Simulation summary

Cu2SeSiTe2 (Cmc21) by PBEsol → conventional cell volume (24 atoms) 565.8 Å³
C5Nb2Ta3 (Cm) by MACE-MPA-0 (machine-learned potential) → conventional cell volume 234.3 Å³, number of formula units Z 2
AsCs2K (P21/m) by r²SCAN+rVV10 → conventional cell volume (Z = 2) 303.2 Å³
AgMg2S4Tl (I-42m) by r²SCAN → conventional cell volume (16 atoms) 385.8 Å³, volume per atom 24.11 Å³
phosphorus trifluoride (P63mc) by rev-vdW-DF2 → conventional cell volume 144.6 Å³, number of atoms in the cell 8
F6LaRh (R-3) by PBEsol → conventional cell volume (hexagonal axes, Z = 3) 419.0 Å³, volume per atom 17.46 Å³
CsNbRb2Se3Te (Cm) by HSE06 → conventional cell volume (16 atoms) 651.4 Å³, volume per atom 40.72 Å³
GeO3Sr2 (P1) by r²SCAN → conventional cell volume 416.9 Å³, number of atoms in the cell 24, volume per atom 17.37 Å³
Cd5PbSe4Te2 (P3m1) by r²SCAN+rVV10 → conventional cell volume (12 atoms) 384.4 Å³
AgAl2Au3 (Amm2) by MACE-MPA-0 (machine-learned potential) → conventional cell volume (12 atoms) 202.6 Å³, volume per atom 16.88 Å³
Al2In4PSb5 (P3m1) by r²SCAN → conventional cell volume 379.3 Å³, number of atoms in the cell 12
Cu2HgSnS4 (I-42m) by r²SCAN → conventional cell volume (Z = 2) 341.2 Å³
BrMoP (P-6m2) by optB88-vdW → conventional cell volume (6 atoms) 115.0 Å³, volume per atom 19.17 Å³
AlY3Zn2 (P4/mmm) by HSE06 → conventional cell volume (Z = 1) 139.1 Å³
ε-FeSi (P213) by optB88-vdW → conventional cell volume (8 atoms) 89.93 Å³
ordered Sn0.5Ge0.5Se2 (P1) by PET-OMat-S+D3(BJ) (machine-learned potential) → conventional cell volume (18 atoms) 567.0 Å³, volume per atom 31.50 Å³
CsCaSbCl6 (P312) by r²SCAN → conventional cell volume 330.3 Å³, number of atoms in the cell 9
Al3Ni2Ru4Ti3 (P-3m1) by PBEsol → conventional cell volume 159.3 Å³, number of atoms in the cell 12
Au9Y (C2/m) by r²SCAN → conventional cell volume 368.4 Å³, number of atoms in the cell 20
lacunar spinel GaNb4S8 by PBE → conventional cell volume 1021 Å³, number of atoms in the cell 52
KAgC2 (P4/mmm) by optB86b-vdW → conventional cell volume (Z = 1) 93.84 Å³
ordered ZnS0.5Te0.5 (R3m) by r²SCAN → conventional cell volume (hexagonal axes, 12 atoms) 287.1 Å³
chalcopyrite CuAlSe2 (I-42d) by optB88-vdW → conventional cell volume (16 atoms) 355.4 Å³
CaO4Sr (C2) by r²SCAN+rVV10 → conventional cell volume 159.4 Å³, number of formula units Z 2, volume per atom 13.28 Å³